Q: What does strained cells' levels (r2SCAN, without spin-orbit coupling) give for barium digermanate (BaGe2O5) [Cmce]?
A: The electrons' deformation potential is 7.7 eV.

Task: estimate the strained cells' levels (r2SCAN, without spin-orbit coupling) result for BiSbTe2Se2 [Cm] (temperature: 600, bands: hse06, carriers: electrons, doping: 19).
Answer: electrons' deformation potential 2.3 eV

Task: estimate the strained cells' levels (r2SCAN, without spin-orbit coupling) result for gallium monoxide (GaO) [Pbca] (temperature: 300, bands: hse06, carriers: electrons, doping: 19).
Answer: electrons' deformation potential 7.3 eV

Q: What does strained cells' levels (r2SCAN, without spin-orbit coupling) give for Ba2SiSb4 [I-42d] (temperature: 300, bands: hse06, carriers: electrons, doping: 19)?
A: The electrons' deformation potential is 1.8 eV.

Q: What does strained cells' levels (r2SCAN, without spin-orbit coupling) give for BiScTeO6 [P-31c]?
A: The electrons' deformation potential is 4.0 eV.

Task: estimate the strained cells' levels (r2SCAN, without spin-orbit coupling) result for Li2SrZr2N4 [R-3m] (temperature: 300, bands: hse06, carriers: electrons, doping: 19).
Answer: electrons' deformation potential 4.0 eV